Simulation summary

Sr6Bi3IBr2 (C2/m) (+1.5% biaxial strain in the (001) plane) was studied in HSE06, where its longest distance from Sr to its first shell of neighbours equals 3.583 Å and its strain normal to the (001) plane equals -1.467 %.